When C₁₇H₁₄O₄ in P-1, No. 2 is calculated with r2SCAN+rVV10, the minimum C–H interatomic distance is 1.08 angstrom, the minimum C–O interatomic distance is 1.24 angstrom and the minimum C–C interatomic distance is 1.35 angstrom.